First-principles data

Rh2OS2 (P3221) was studied in r2SCAN+rVV10, where its magnetic moment equals 0.00 μB/formula unit.

lithium zinc vanadate (P21) was studied in DFT-r2SCAN, where its net moment equals 0.00 μB per formula unit.

Within DFT-r2SCAN, La5Co2In (Immm) is found to have a net magnetic moment per formula unit of 0.00 μB.

Li2Mn2Nb2O9 (C2/c) was studied in DFT-r2SCAN (remark: another spin order may be lower), where its total spin moment equals 8.00 μB per formula unit.

thallium bismuth telluride (R-3m) was studied in HSE06+D3, where its net magnetic moment per formula unit equals 0.00 μB.

Within v2-sregTM, Ti2CoAu (P4/mmm) (remark: another spin order may be lower) is found to have a total magnetic moment of 1.33 μB/formula unit.

Within DFT-PBE, Rh2BeH2 (I4/mmm) is found to have a magnetic moment of 0.00 μB per formula unit.

Within DFT-r2SCAN, MgHf4Nb6Sn4C8 (R-3m) is found to have a net moment of 0.00 μB per formula unit.

Within DFT-PBEsol, Rb2LiAlF6 (Fm-3m) is found to have a total spin moment of 0.00 μB/formula unit.

WNb2Cr2N5 (Imm2) was studied in DFT-HSE06 (remark: another spin order may be lower), where its net magnetic moment equals 4.54 μB per formula unit.

Within DFT-r2SCAN, RbYS2 (R-3m) is found to have a magnetic moment of 0.00 μB/formula unit.

Within DFT-r2SCAN, KMg6AlGe3O13(OH)F (P1) is found to have a magnetic moment of 0.00 μB per formula unit.

VCoSi (P-62m) was studied in DFT-HSE06, where its total spin moment equals 2.63 μB per formula unit.

Within DFT-r2SCAN, Ta2MnPd9 (P4/mmm) is found to have a net moment of 0.00 μB per formula unit.

Within DFT-r2SCAN, FeRhPt4 (P2/m) is found to have a total magnetic moment per formula unit of 0.00 μB.

Within DFT-r2SCAN, Ca4CuO5 (I4/m) (remark: another spin order may be lower) is found to have a net moment of 1.0 μB per formula unit.

Within r2SCAN+U, Mn5W(PO4)6 (P1) (remark: the magnetic order is undecided) is found to have a net moment of 13.00 μB/formula unit.

Hf5ZrN4 (Pmmm) was studied in DFT-r2SCAN, where its total magnetic moment per formula unit equals 0.00 μB.

Within DFT-r2SCAN, MnCo2As2 (P-3m1) (remark: another spin order may be lower) is found to have a magnetic moment per formula unit of 4.99 μB.

Within DFT-r2SCAN, Hg2ZnO3 (Cmc21) is found to have a total spin moment of 0.00 μB/formula unit.

Mo4Cr3WMn4In4 (P-43m) was studied in AM05 (remark: another spin order may be lower), where its total spin moment equals 7.95 μB per formula unit.

Within LAK, Ni3Pt2Mn (P4/mmm) (remark: another spin order may be lower) is found to have a net moment of 7.01 μB/formula unit.

Within DFT-PBEsol, NbGe2 (P6222) is found to have a magnetic moment per formula unit of 0.00 μB.

Ag2HgGeTe3S (Cm) was studied in DFT-HSE06, where its total magnetic moment per formula unit equals 0.00 μB.